With r²SCAN+U, we obtain for Ca$_2$AgCoF$_8$ (space group Cmmm, No. 65) an elastic modulus c$_{44}$ of 13.0 GPa, an elastic modulus c$_{55}$ of 20.3 GPa and an elastic modulus c$_{66}$ of 8.9 GPa.